Simulation summary

| Crystal | Space group | Theory | Unit cell volume [Å³] | Number of atoms in the cell | Volume per atom [Å³] |
|---|---|---|---|---|---|
| Ba5O2Sb2 | C2/m | r²SCAN+rVV10 | 602.8 | 18 | 33.49 |